First-principles data

formula	symmetry	system	functional	remark	result
Yb3Pt2Ga9	Immm	-	DFT-r2SCAN	-	computed band gap including spin-orbit coupling 0.00 eV
Ag3In2Sn	Cmcm	-	DFT-r2SCAN	-	computed band gap including spin-orbit coupling 0.00 eV
Ca2Pd5Au4	Fmmm	-	DFT-r2SCAN	-	computed band gap including spin-orbit coupling 0.00 eV
In6.25Ga0.75Te10	R32	random alloy	DFT-HSE06	-	computed band gap including spin-orbit coupling 1.68 eV; computed Eg (direct) 1.77 eV; computed band-gap bowing -0.18 eV
La11Au4Al9	Cmmm	-	DFT-r2SCAN	-	computed band gap including spin-orbit coupling 0.00 eV
Ac3MnRe2N8	P-3m1	-	DFT-r2SCAN	-	computed band gap including spin-orbit coupling 0.00 eV
Ba2AuInTe5	Cmc21	-	DFT-HSE06	-	computed band gap including spin-orbit coupling 0.00 eV
TlCuTe	P-6m2	-	DFT-HSE06	-	computed band gap including spin-orbit coupling 0.00 eV
NdNi2Sb2	P4/nmm	-	DFT-r2SCAN	4f levels left out	computed band gap including spin-orbit coupling 0.00 eV
MgIrIn4	I4/mcm	-	DFT-r2SCAN	-	computed band gap including spin-orbit coupling 0.00 eV
Sc4IrTe	Pnma	-	DFT-r2SCAN	-	computed band gap including spin-orbit coupling 0.00 eV
Ba6SnO2	C2/m	-	r²SCAN+rVV10	-	computed band gap including spin-orbit coupling 0.00 eV
TiTaAu	P4/nmm	-	DFT-r2SCAN	-	computed band gap including spin-orbit coupling 0.00 eV
ordered HgTe0.5Se0.5	P-4m2	-	DFT-HSE06	-	computed band gap including spin-orbit coupling 0.00 eV
RhPt2Ge3	R-3c	-	DFT-r2SCAN	-	computed band gap including spin-orbit coupling 0.00 eV
Y3InTe2	Immm	-	DFT-HSE06	-	computed band gap including spin-orbit coupling 0.00 eV
Co3Pd3Pt2	Cmmm	-	DFT-r2SCAN	-	computed band gap including spin-orbit coupling 0.00 eV
U2Np3NbN6	C2/m	-	DFT-r2SCAN	-	computed band gap including spin-orbit coupling 0.00 eV
SnS0.75Te0.25	Pnma	random alloy	DFT-HSE06	-	computed band gap including spin-orbit coupling 1.17 eV; computed Eg (direct) 1.40 eV
LaAcSn6	P4/mmm	-	DFT-r2SCAN	-	computed band gap including spin-orbit coupling 0.00 eV
PuCu2P2	P-3m1	-	DFT-r2SCAN	-	computed band gap including spin-orbit coupling 0.00 eV
Mn2Pd6Sb	C2/m	-	DFT-r2SCAN	-	computed band gap including spin-orbit coupling 0.00 eV
BiMg16As7N24	Pm	-	r²SCANh	-	computed band gap including spin-orbit coupling 3.22 eV; calculated density 4.15 g cm⁻³; decomposition energy (negative if stable) 54 meV atom⁻¹
BaCuAuSn2	I-4m2	-	DFT-r2SCAN	-	computed band gap including spin-orbit coupling 0.00 eV
CaHf15O31	P1	-	DFT-HSE06	-	computed band gap including spin-orbit coupling 5.10 eV
HfIr2	C2/m	-	DFT-r2SCAN	-	computed band gap including spin-orbit coupling 0.00 eV
Sr8MgPt2	C2/m	-	DFT-r2SCAN	-	computed band gap including spin-orbit coupling 0.00 eV
MgInSn2Se5	Cmc21	-	DFT-HSE06	-	computed band gap including spin-orbit coupling 0.00 eV
Sc2SnSe	Pmmn	-	DFT-HSE06	-	computed band gap including spin-orbit coupling 0.00 eV
HfPd2Ag	P4/mmm	-	DFT-r2SCAN	-	computed band gap including spin-orbit coupling 0.00 eV
Ho3Os4Si13	Pm-3n	-	DFT-r2SCAN	4f levels left out	computed band gap including spin-orbit coupling 0.00 eV
ordered Ga0.875Al0.125Sb	F-43m	-	DFT-HSE06	-	computed band gap including spin-orbit coupling 0.69 eV